r²SCAN gives Ni2LaZnAs2 (P-3m1, No. 164) a cell volume V (Z = 1) of 100.8 Å³ and a volume per atom of 16.81 Å³.
PET-OMat-S (machine-learned potential) predicts that Zn3Au2Nb (P4/mmm, No. 123) has a unit-cell volume (Z = 1) of 97.31 Å³.
r²SCAN predicts that Au3CuS2 (C2/m, No. 12) has a unit cell volume of 559.9 Å³, a number of formula units Z of 4 and a volume per atom of 23.33 Å³.
SevenNet-l3i5 (machine-learned potential) predicts that NbTaCN (P21/m, No. 11) has a volume of the conventional unit cell (8 atoms) of 89.80 Å³.
r²SCAN predicts that AlRb2CsF6 (P21/m, No. 11) has a unit-cell volume (20 atoms) of 357.6 Å³.
PET-MAD-S 1.6 (machine-learned potential) predicts that YZrAs (P4/nmm) has a unit-cell volume (Z = 2) of 134.6 Å³.
GGA-PBEsol gives Au2Y (I4/mmm, No. 139) a conventional cell volume of 121.0 Å³ and a number of formula units Z of 2.
GGA-PBEsol predicts that NbHfN (Cmmm, No. 65) has a unit cell volume of 170.4 Å³ and a number of atoms in the cell of 12.
MACE-MPA-0 (machine-learned potential) predicts that In2SiGeO7 (Cm, No. 8) has a conventional cell volume (22 atoms) of 284.9 Å³ and a volume per atom of 12.95 Å³.
GGA-PBEsol predicts that Ni2CoSi3P6 (C2, No. 5) has a unit cell volume of 394.2 Å³, a number of atoms in the cell of 24 and a volume per atom of 16.42 Å³.
r2SCAN+D3(BJ) gives KHS (Pmm2, No. 25) a cell volume V of 60.92 Å³ and a number of formula units Z of 1.
DFT-LDA gives Sr2ZrTiO6 (Fm-3m) a cell volume V of 504.1 Å³ and a number of formula units Z of 4.